formula  space group  method  result
ScAu4ZnAl2  R-3m  r²SCAN  elastic stiffness constant C11 201 GPa; elastic stiffness constant C12 110 GPa; elastic stiffness constant C13 99.0 GPa; elastic stiffness constant C33 108 GPa; elastic stiffness constant C44 27.6 GPa; elastic stiffness constant C14 -16.7 GPa
C10H6Ag2N10O6  C2/c  r²SCAN+rVV10  elastic stiffness constant C11 50.9 GPa; elastic stiffness constant C12 25.1 GPa; elastic stiffness constant C13 16.2 GPa; elastic stiffness constant C22 39.3 GPa; elastic stiffness constant C23 21.5 GPa; elastic stiffness constant C33 30.6 GPa
beta-HgO2  -  r²SCAN+rVV10  elastic stiffness constant C44 2.8 GPa; elastic stiffness constant C55 8.7 GPa; elastic stiffness constant C66 9.9 GPa
Ba4GaAs4  P42/nmc  r²SCAN+rVV10  elastic stiffness constant C11 60.0 GPa; elastic stiffness constant C12 38.8 GPa; elastic stiffness constant C13 22.9 GPa; elastic stiffness constant C33 71.4 GPa; elastic stiffness constant C44 15.3 GPa; elastic stiffness constant C66 28.2 GPa
Zn2PdF6  P-31m  r²SCAN  elastic stiffness constant C11 161 GPa; elastic stiffness constant C12 95.1 GPa; elastic stiffness constant C13 83.1 GPa; elastic stiffness constant C33 101 GPa; elastic stiffness constant C44 46.7 GPa; elastic stiffness constant C15 -10.8 GPa
Mn6O5F7  P1  r²SCAN+U  elastic stiffness constant C44 51.7 GPa; elastic stiffness constant C55 56.9 GPa; elastic stiffness constant C66 63.5 GPa; elastic stiffness constant C14 3.2 GPa; elastic stiffness constant C15 -22.5 GPa; elastic stiffness constant C16 -43.8 GPa
La4SiAs2Se  P2/m  r²SCAN+rVV10  elastic stiffness constant C44 54.9 GPa; elastic stiffness constant C55 55.5 GPa; elastic stiffness constant C66 41.6 GPa; elastic stiffness constant C15 -20.3 GPa; elastic stiffness constant C25 20.0 GPa; elastic stiffness constant C35 -2.1 GPa
MnRh3Al2  P-3m1  r²SCAN  elastic stiffness constant C11 354 GPa; elastic stiffness constant C12 132 GPa; elastic stiffness constant C13 121 GPa; elastic stiffness constant C33 361 GPa; elastic stiffness constant C44 107 GPa; elastic stiffness constant C14 -11.9 GPa
Zr2Te  C2/m  r²SCAN+rVV10  elastic stiffness constant C11 128 GPa; elastic stiffness constant C12 50.7 GPa; elastic stiffness constant C13 39.1 GPa; elastic stiffness constant C22 112 GPa; elastic stiffness constant C23 59.4 GPa; elastic stiffness constant C33 136 GPa
Lu3TaO7  C2221  r²SCAN  elastic stiffness constant C44 104 GPa; elastic stiffness constant C55 105 GPa; elastic stiffness constant C66 76.7 GPa
CaLa2Pt4Ge3  P-4m2  r²SCAN  elastic stiffness constant C11 142 GPa; elastic stiffness constant C12 73.9 GPa; elastic stiffness constant C13 97.2 GPa; elastic stiffness constant C33 130 GPa; elastic stiffness constant C66 21.9 GPa
Ca3La3Si4  Amm2  r²SCAN  elastic stiffness constant C44 33.6 GPa; elastic stiffness constant C55 40.5 GPa; elastic stiffness constant C66 48.2 GPa
YInSe2  R-3m  r²SCAN+rVV10  elastic stiffness constant C11 77.9 GPa; elastic stiffness constant C12 20.9 GPa; elastic stiffness constant C13 27.6 GPa; elastic stiffness constant C33 78.0 GPa; elastic stiffness constant C44 26.7 GPa; elastic stiffness constant C14 10.6 GPa
Pd3Te  I-4  r²SCAN  elastic stiffness constant C11 150 GPa; elastic stiffness constant C12 124 GPa; elastic stiffness constant C13 128 GPa; elastic stiffness constant C33 166 GPa; elastic stiffness constant C44 6.9 GPa; elastic stiffness constant C66 21.2 GPa
Y2CrTiO6  P21/c  r²SCAN+U  elastic stiffness constant C46 -4.8 GPa
Ca2Ir2Sb  C2/c  r²SCAN  elastic stiffness constant C11 165 GPa; elastic stiffness constant C12 65.7 GPa; elastic stiffness constant C13 77.9 GPa; elastic stiffness constant C22 119 GPa; elastic stiffness constant C23 56.3 GPa; elastic stiffness constant C33 151 GPa
VIr2Al8  Immm  r²SCAN  elastic stiffness constant C44 113 GPa; elastic stiffness constant C55 122 GPa; elastic stiffness constant C66 101 GPa
Mg2GaPN4  Pmn21  r²SCAN  elastic stiffness constant C44 102 GPa; elastic stiffness constant C55 82.3 GPa; elastic stiffness constant C66 55.0 GPa
Sr3Si4  P42/mnm  r²SCAN  elastic stiffness constant C11 67.0 GPa; elastic stiffness constant C12 23.1 GPa; elastic stiffness constant C13 30.8 GPa; elastic stiffness constant C33 69.4 GPa; elastic stiffness constant C44 33.3 GPa; elastic stiffness constant C66 29.1 GPa
ZrPtZn3  P21/m  r²SCAN  elastic stiffness constant C11 165 GPa; elastic stiffness constant C12 120 GPa; elastic stiffness constant C13 91.8 GPa; elastic stiffness constant C22 208 GPa; elastic stiffness constant C23 98.1 GPa; elastic stiffness constant C33 242 GPa
Tm2CuB4O10  P21/c  r²SCAN  elastic stiffness constant C46 -2.4 GPa
La4O3N2  C2/m  r²SCAN  elastic stiffness constant C11 146 GPa; elastic stiffness constant C12 49.0 GPa; elastic stiffness constant C13 75.2 GPa; elastic stiffness constant C22 177 GPa; elastic stiffness constant C23 62.0 GPa; elastic stiffness constant C33 134 GPa
La3Cu3Bi4  I-43d  r²SCAN+rVV10 and r²SCAN  elastic stiffness constant C11 134 GPa; elastic stiffness constant C12 39.0 GPa; elastic stiffness constant C44 47.2 GPa
LiFePO4  Pnma  r²SCAN+U  elastic stiffness constant C44 43.2 GPa; elastic stiffness constant C55 52.4 GPa; elastic stiffness constant C66 44.9 GPa